Calculated properties

When Sc6BiSe3S2 (C2/m, #12) is calculated with DFT-r2SCAN, the dNN(Sc–S) is 2.57 Å, the dNN(Sc–Se) is 2.65 Å and the dNN(Bi–Sc) is 2.86 Å.

We ran DFT-r2SCAN on ScMn2SiC (Cmcm) and found that its dNN(Mn–C) is 1.80 Å, its dNN(Mn–Si) is 2.33 Å and its dNN(Sc–C) is 2.50 Å.

We ran DFT-r2SCAN on NbBaO3 (P6_3/mmc, #194) and found that its dNN(Nb–O) is 2.06 Å and its dNN(Ba–O) is 2.92 Å.

We ran DFT-r2SCAN on Sr2CuUS5 (Cmc21) and found that its dNN(Cu–S) is 2.27 Å, its dNN(U–S) is 2.53 Å and its dNN(Sr–S) is 2.89 Å.

We ran r2SCAN+U on NiY2F8 (C2/m, #12) and found that its dNN(Ni–F) is 1.92 Å and its dNN(Y–F) is 2.10 Å.

We ran DFT-r2SCAN on half-Heusler PbNiTi (F-43m, #216) and found that its dNN(Ni–Pb) is 2.60 Å and its dNN(Ti–Ni) is 2.60 Å.

We ran DFT-r2SCAN on Zn10LaCa (Pmmm, #47) and found that its shortest Zn–Zn bond length is 2.57 Å, its dNN(Ca–Zn) is 3.01 Å and its dNN(La–Zn) is 3.15 Å.

When Hg2PdNpO6 (C2/m) is calculated with DFT-r2SCAN, the dNN(Np–O) is 1.92 Å, the dNN(Pd–O) is 1.99 Å and the dNN(Hg–O) is 2.14 Å.

When Li2BaGeTe4 (I-42m) is calculated with r2SCAN+rVV10, the dNN(Ge–Te) is 2.58 Å, the dNN(Li–Te) is 2.83 Å and the dNN(Ba–Te) is 3.56 Å.

When WAg2O4 (Pnnm, #58) is calculated with DFT-r2SCAN, the dNN(W–O) is 1.78 Å and the dNN(Ag–O) is 2.14 Å.

When AlGaPd2Sr (P4/nmm, #129) is calculated with DFT-r2SCAN, the dNN(Pd–Ga) is 2.53 Å, the dNN(Pd–Al) is 2.57 Å and the dNN(Sr–Pd) is 3.34 Å.

We ran DFT-r2SCAN on CuPt12Co6 (R-3, #148) and found that its dNN(Co–Pt) is 2.62 Å and its dNN(Pt–Cu) is 2.74 Å.

We ran DFT-r2SCAN on PdP2O6 (Pmna, #53) and found that its dNN(P–O) is 1.50 Å and its dNN(Pd–O) is 2.00 Å.

When C7H19IN2 (P2_1, #4) is calculated with r2SCAN+rVV10, the dNN(H–N) is 1.02 Å, the dNN(C–H) is 1.09 Å and the dNN(H–I) is 2.53 Å.

When Cs2BaInBr5 (Cmc21) is calculated with r2SCAN+rVV10, the dNN(In–Br) is 2.95 Å, the dNN(Ba–Br) is 3.15 Å and the dNN(Cs–Br) is 3.67 Å.

We ran DFT-r2SCAN on CuPd3Ca2Si4 (P-4m2, #115) and found that its dNN(Cu–Si) is 2.43 Å, its dNN(Pd–Si) is 2.43 Å and its dNN(Ca–Si) is 3.17 Å.

We ran DFT-r2SCAN on InAlP2 (P-4m2) and found that its dNN(Al–P) is 2.39 Å and its dNN(In–P) is 2.54 Å.

We ran DFT-r2SCAN on V6MnSi (Pm-3) and found that its shortest V–V bond length is 2.31 Å, its dNN(V–Mn) is 2.61 Å and its dNN(V–Si) is 2.62 Å.

When Ga2CuNi3Zr2 (P3m1, #156) is calculated with DFT-r2SCAN, the dNN(Ni–Ga) is 2.42 Å, the dNN(Cu–Ga) is 2.50 Å and the dNN(Zr–Ni) is 2.62 Å.

When SrAuAl (P63/mmc) is calculated with DFT-r2SCAN, the dNN(Au–Al) is 2.58 Å and the dNN(Sr–Au) is 3.43 Å.

We ran DFT-r2SCAN on BeGeAs2 (I-42d) and found that its dNN(Be–As) is 2.26 Å and its dNN(Ge–As) is 2.43 Å.

We ran DFT-r2SCAN on Na3Ca2ReO6 (C2/m) and found that its dNN(Re–O) is 1.97 Å, its dNN(Ca–O) is 2.32 Å and its dNN(Na–O) is 2.36 Å.

When Sn6Mn6Zr (P6/mmm, #191) is calculated with DFT-r2SCAN, the dNN(Mn–Sn) is 2.76 Å and the dNN(Zr–Sn) is 3.00 Å.

We ran DFT-r2SCAN on GaZn2Pt (P6_3/mmc, #194) and found that its dNN(Pt–Ga) is 2.45 Å and its dNN(Pt–Zn) is 2.61 Å.

When ZnBaOTe (P6_3mc, #186) is calculated with r2SCAN+rVV10, the dNN(Zn–O) is 1.89 Å, the dNN(Ba–O) is 2.56 Å and the dNN(Zn–Te) is 2.68 Å.

When TlBeMnS3 (Cmcm) is calculated with DFT-r2SCAN, the dNN(Be–S) is 2.12 Å, the dNN(Mn–S) is 2.39 Å and the dNN(Tl–S) is 3.10 Å.

We ran r2SCAN+rVV10 on C14H14O2Se2 (P-1, #2) and found that its dNN(H–O) is 0.98 Å, its dNN(C–H) is 1.08 Å, its shortest C–C bond length is 1.39 Å and its dNN(C–Se) is 1.92 Å.

We ran DFT-r2SCAN on RhLa8Sb2 (C2/m, #12) and found that its dNN(La–Rh) is 2.88 Å and its dNN(La–Sb) is 3.29 Å.

When Fr6PoO6 (R-3, #148) is calculated with r2SCAN+rVV10, the dNN(Po–O) is 2.09 Å and the dNN(Fr–O) is 2.87 Å.

When C13H9N7O8S2Zn (C2/c) is calculated with r2SCAN+rVV10, the dNN(Zn–N) is 2.01 Å.

When La2GeWO8 (I-4) is calculated with DFT-r2SCAN, the dNN(Ge–O) is 1.78 Å, the dNN(W–O) is 1.79 Å and the dNN(La–O) is 2.50 Å.

When SnPt3Sb5 (P2/m, #10) is calculated with DFT-r2SCAN, the dNN(Pt–Sb) is 2.65 Å and the dNN(Pt–Sn) is 2.68 Å.